DFT results

filled skutterudite LaFe₄P₁₂; r2SCAN; conventional cell volume (Z = 2): 475.3 Å³
Cu2HgBr3I in P1; PET-OMAD-S (machine-learned potential); unit cell volume: 197.4 Å³; number of atoms in the cell: 7
trigonal VCrAl in P3̄m1; r2SCAN; volume of the unit cell (Z = 2): 85.32 Å³
orthorhombic Cs₂SbP in P2₁2₁2₁; r2SCAN+rVV10; conventional cell volume: 634.2 Å³; number of atoms in the cell: 16
hcp silver in P6₃/mmc; EAM (force field); conventional cell volume (2 atoms): 34.20 Å³; volume per atom: 17.10 Å³
tetragonal ScTiN₂ in I4₁/amd; PBEsol; unit cell volume: 161.6 Å³; number of atoms in the cell: 16
rhombohedral BaSc₂FeO₆ in R3̄; MACE-MPA-0 (machine-learned potential); unit cell volume (hexagonal axes, 30 atoms): 435.3 Å³; volume per atom: 14.51 Å³
monoclinic La₄Y₂Ge₃Se₃ in C2/m; r2SCAN; volume of the conventional unit cell: 684.2 Å³; number of formula units Z: 2; volume per atom: 28.51 Å³
rhombohedral SiSn in R3m; PBEsol; unit cell volume (hexagonal axes): 807.2 Å³; number of formula units Z: 15
PbTiN2 in R-3m; SevenNet-l3i5 (machine-learned potential); cell volume (hexagonal axes, Z = 3): 161.1 Å³; volume per atom: 13.42 Å³
orthorhombic AlGaB₄ in Immm; PBEsol; unit cell volume: 107.2 Å³; number of atoms in the cell: 12
orthorhombic europium(II) metasilicate in P2₁2₁2₁; PBE; cell volume: 294.8 Å³; number of formula units Z: 4
monoclinic Lu₄Bi₂O₉ in C2/m; r2SCAN; unit cell volume (Z = 2): 417.3 Å³
hexagonal Pd₂Ga in P6̄2m; r2SCAN; volume of the conventional unit cell (9 atoms): 132.5 Å³
Ba3Au2 in R-3; r2SCAN; unit cell volume (hexagonal axes): 1719 Å³; number of atoms in the cell: 45
monoclinic ZnFeO(PO₄) in Cc; r2SCAN+U; cell volume V: 370.2 Å³; number of formula units Z: 4